{"formula": "Al8MgSr3", "sg": "P4/mmm", "xc": "DFT-r2SCAN", "volume of the unit cell [Å³]": 292.3, "number of formula units Z": 1}